Calculated properties

GGA-PBEsol gives Mn12Ge2SnSi (space group Fm-3) (remark: another spin order may be lower) a total magnetic moment per formula unit of 9.85 μB.
r²SCAN predicts that Hf3MoN6 (space group R3) has a magnetic moment of 0.00 μB/formula unit.
r2SCAN+rVV10 predicts that AgPS3 (space group C2/m) has a total spin moment per formula unit of 0.00 μB.
MGGAC predicts that YTiTa2O8 (space group I-4) (remark: another spin order may be lower) has a total magnetic moment of 1.00 μB/formula unit.
GGA-PBE predicts that MnZn3 (space group R-3m) (remark: not the ground state) has a total spin moment of 2.83 μB per formula unit.
r²SCAN predicts that Th3MnSi5 (space group P-62m) has a total spin moment per formula unit of 0.00 μB.
GGA-PBE gives Sc5B4N3 (space group P-3m1) a magnetic moment of 0.00 μB per formula unit.
PBEsol+SOC gives MnNiSn (space group F-43m) a total magnetic moment of 3.35 μB/formula unit.
r²SCAN predicts that CaMnAsBi (space group I4/mmm) has a total spin moment per formula unit of 0.00 μB.
r2SCAN+rVV10 predicts that CaNb2Se4 (space group Pbcm) has a total magnetic moment per formula unit of 0.00 μB.
GGA-PBE predicts that NdLa (space group R-3m) (remark: another spin order may be lower) has a total magnetic moment of 4.13 μB/formula unit.
r2SCAN+D4 predicts that Hg2AlCl4 (space group P-1) has a net magnetic moment of 0.00 μB per formula unit.
r2SCAN+rVV10 predicts that Ag3Ga (space group P-6m2) has a net magnetic moment of 0.00 μB/formula unit.
r2SCAN+rVV10 gives RbSn3As3 (space group Pnma) a magnetic moment of 0.00 μB per formula unit.
r²SCAN predicts that Cu2GeO4 (space group I-42m) has a total magnetic moment of 0.00 μB/formula unit.
r²SCAN predicts that Sr2MnIrO6 (space group Cmc21) has a net magnetic moment of 2.0 μB per formula unit.
r2SCAN+rVV10 gives Sb2P3Te9 (space group P21/c) a net moment of 0.00 μB/formula unit.
r²SCAN predicts that Ca2Nd2Cu3O8 (space group I4/mmm) (remark: 4f moments left out) has a magnetic moment per formula unit of 0.00 μB.
r²SCAN gives Ba2Pd2Al (space group Fdd2) a total magnetic moment of 0.00 μB/formula unit.
r2SCAN+rVV10 predicts that Tl2Hg3Se4 (space group Pnma) has a magnetic moment of 0.00 μB per formula unit.
r²SCAN gives AgTe2 (space group Pa-3) a total spin moment of 0.00 μB/formula unit.
r²SCAN gives Ag2Nb3Se6 (space group Pbcn) a magnetic moment of 0.00 μB per formula unit.
GGA-PBE gives CoPt (space group Pm-3m) (remark: another spin order may be lower) a magnetic moment of 2.33 μB per formula unit.
r2SCAN+rVV10 predicts that InAlBi2 (space group Pccm) has a magnetic moment per formula unit of 0.00 μB.